Simulation summary

r2SCAN+rVV10 gives a self-trapped electron in WMoS4 (Cmm2) (remark: no self-trapped carrier was found) an energy gain upon self-trapping of 0.00 eV.

r2SCAN+rVV10 predicts that an excess electron self-trapped as a small polaron in alpha-beryllium chloride (Ibam, No. 72) has an energy gain upon self-trapping of 0.83 eV, a level depth from the CBM (E_CBM − E) of 4.01 eV and a strain energy of the distorted lattice of 3.18 eV.

r²SCAN gives an excess electron self-trapped as a small polaron in monoclinic barium molybdate (BaMoO4) (P21/m, No. 11) an energy gain upon self-trapping of 1.05 eV, a level depth from the CBM (E_CBM − E) of 2.25 eV, a strain energy of the distorted lattice of 1.20 eV and a migration barrier of 0.36 eV.

r²SCAN predicts that a self-trapped hole (STH) in rhombohedral AlGaP2 (R3m, No. 160) (remark: no self-trapped carrier was found) has an energy gain upon self-trapping of 0.00 eV.

r²SCAN gives a self-trapped hole (STH) in orthorhombic IrPTe (Pbca, No. 61) (remark: no self-trapped carrier was found) an energy gain upon self-trapping of 0.00 eV.

r²SCAN predicts that a self-trapped hole in Ga3AlN4 (Cm) (remark: no self-trapped carrier was found) has an energy gain upon self-trapping of 0.00 eV.

r²SCAN predicts that a self-trapped hole (STH) in orthorhombic yttrium oxyfluoride (YOF) (Pnma, No. 62) has an energy gain upon self-trapping of 0.75 eV, an Et − Ev of 2.24 eV, a strain energy of the distorted lattice of 1.49 eV and a migration barrier of 0.14 eV.

r²SCAN gives a self-trapped electron in pyrite-type MgSe2 (Pa-3) an energy gain upon self-trapping of 0.68 eV, a level depth from the CBM (E_CBM − E) of 1.53 eV, a strain energy of the distorted lattice of 0.85 eV and a migration barrier of 0.41 eV.

r²SCAN predicts that an excess electron self-trapped as a small polaron in wurtzite aluminum arsenide (remark: no self-trapped carrier was found) has an energy gain upon self-trapping of 0.00 eV.

r²SCAN gives a self-trapped electron in HgZnS2 (P-4m2) (remark: no self-trapped carrier was found) an energy gain upon self-trapping of 0.00 eV.

r2SCAN+rVV10 predicts that an excess electron self-trapped as a small polaron in rhombohedral CdHgSeS (R3m, No. 160) (remark: no self-trapped carrier was found) has an energy gain upon self-trapping of 0.00 eV.

r2SCAN+rVV10 gives an excess electron self-trapped as a small polaron in trigonal CuYTe2 (P3m1, No. 156) (remark: no self-trapped carrier was found) an energy gain upon self-trapping of 0.00 eV.

r2SCAN+rVV10 predicts that a self-trapped electron in Mg3HgSe4 (P-43m) (remark: no self-trapped carrier was found) has an energy gain upon self-trapping of 0.00 eV.

r2SCAN+rVV10 predicts that a self-trapped hole (STH) in monoclinic Bi2WO10Te2 (C2/c, No. 15) has an energy gain upon self-trapping of 0.14 eV, an Et − Ev of 1.26 eV and a strain energy of the distorted lattice of 1.12 eV.

r2SCAN+rVV10 gives a self-trapped hole in C9H5N3 (P21/c) an energy gain upon self-trapping of 0.17 eV, an Et − Ev of 0.59 eV and a strain energy of the distorted lattice of 0.42 eV.

r2SCAN+rVV10 predicts that a self-trapped electron in Sb2Te2S (R-3m) (remark: no self-trapped carrier was found) has an energy gain upon self-trapping of 0.00 eV.